Simulation summary

When the (010) surface of RbZn2(HPO4)(PO4) (space group P-1) (ending in O over ZnO, from the bulk band edges) is calculated with HSE, the surface electron affinity is 1.8 eV.
We ran HSE on the (110) surface of SrLa2O4 (space group Fd-3m) (ending in half a plane of La over O, from the bulk band edges) and found that its surface electron affinity is -0.4 eV.
We ran HISS+SOC on a (110)-oriented HgPb<sub>2</sub>F<sub>6</sub> surface (space group Immm, orthorhombic) (10.0 Å film) and found that its surface electron affinity is 3.2 eV.
When a (001)-oriented praseodymium oxytelluride surface (space group I4/mmm, tetragonal) (top layer half a layer of Te, then Pr, from the bulk band edges) is calculated with HSE (remark: 4f levels left out), the surface electron affinity is 4.0 eV.
We ran r²SCAN on the (103) surface of Ba2SrO3 (space group Fddd) (ending in Ba2SrO3 over Ba2SrO3, from the bulk band edges) and found that its surface electron affinity is 0.8 eV.
We ran HISS on a (100)-oriented PdK<sub>2</sub>S<sub>2</sub> surface (space group Immm, orthorhombic) (7.2 Å film) and found that its surface electron affinity is 1.9 eV.
Measurements on ZrO2 (phase not stated) find a surface electron affinity of 2.07 eV. When a (010)-oriented zirconia surface (space group C2/m, monoclinic) (11.8 Å film) is calculated with GGA-PBEsol, the surface electron affinity is 2.7 eV.
We ran r²SCAN+rVV10 on the (001) surface of LiFeSn2O6 (space group C2/c) (5.5 Å film) (remark: not the ground state) and found that its surface electron affinity is 5.0 eV.
We ran r²SCAN on a (101)-oriented Al<sub>2</sub>GaP<sub>3</sub> surface (space group Cc, monoclinic) (top layer Al2GaP3, then Al2GaP3, from the bulk band edges) and found that its surface electron affinity is 3.9 eV.
We ran r²SCAN+rVV10 on a (001)-oriented Sn<sub>4</sub>CaTe<sub>5</sub> surface (space group I4/mmm, tetragonal) (top layer SnTe, then SnTe and CaTe, from the bulk band edges) and found that its surface electron affinity is 3.5 eV.
When a (110)-oriented CdMgSi<sub>2</sub>As<sub>4</sub> surface (space group I-4, tetragonal) (top layer As, then MgSi, from the bulk band edges) is calculated with HSE, the surface electron affinity is 3.5 eV.
We ran HSE on the (100) surface of MgHg2SSe2 (space group Cmc21) (12.7 Å film) and found that its surface electron affinity is 4.4 eV.
We ran HSE on a (010)-oriented zinc molybdate surface (space group P-1, triclinic) (top layer half a layer of O, then ZnMoO (out of Zn<sub>2</sub>MoO<sub>2</sub>), half a layer of O and 3 O, from the bulk band edges) and found that its surface electron affinity is 3.5 eV.
When the (011) surface of Li2CoGeS4 (space group Pc) (ending in half a plane of Li over LiS, from the bulk band edges) is calculated with HSE, the surface electron affinity is 3.5 eV.
When a (10-12)-oriented Ga<sub>2</sub>AuCuO<sub>4</sub> surface (space group P-6m2, hexagonal) (top layer half a layer of O, then AuO, from the bulk band edges) is calculated with r²SCAN, the surface electron affinity is 5.2 eV.
When a (100)-oriented copper tantalum telluride surface (space group P-43m, cubic) (top layer half a layer of Cu, then 2 Te, from the bulk band edges) is calculated with r²SCAN+rVV10, the surface electron affinity is 3.3 eV.
When a (001)-oriented HfCrAgS<sub>4</sub> surface (space group Imma, orthorhombic) (top layer 2 S, then 2 Hf, from the bulk band edges) is calculated with r²SCAN, the surface electron affinity is 4.8 eV.
When a (010)-oriented Bi<sub>4</sub>Sc<sub>2</sub>Ba<sub>3</sub> surface (space group C2/m, monoclinic) (9.9 Å film) is calculated with r²SCAN, the surface electron affinity is 3.0 eV.
When the (10-10) surface of CaCo2F6 (space group P-31m) (ending in CoF2 over CaF2, from the bulk band edges) is calculated with r²SCAN+U, the surface electron affinity is 2.3 eV.
When a (010)-oriented C<sub>8</sub>H<sub>24</sub>F<sub>6</sub>N<sub>7</sub>NiP surface (space group P-1, triclinic) (top layer 2 H, then H and C<sub>3</sub>H, from the bulk band edges) is calculated with r²SCAN+rVV10, the surface electron affinity is 1.7 eV.
We ran r²SCAN on a (010)-oriented Ga<sub>2</sub>Ca<sub>2</sub>O<sub>5</sub> surface (space group Ima2, orthorhombic) (top layer half a layer of O, then O, from the bulk band edges) and found that its surface electron affinity is 3.7 eV.
When a (111)-oriented Zn<sub>4</sub>RhSc surface (space group F-43m, cubic) (top layer 3 Zn, then Rh, from the bulk band edges) is calculated with r²SCAN, the surface electron affinity is 3.6 eV.
We ran HSE on the (010) surface of ZnSe2O5 (space group Pbcn) (ending in ZnO3 over 2 Se, from the bulk band edges) and found that its surface electron affinity is 3.5 eV.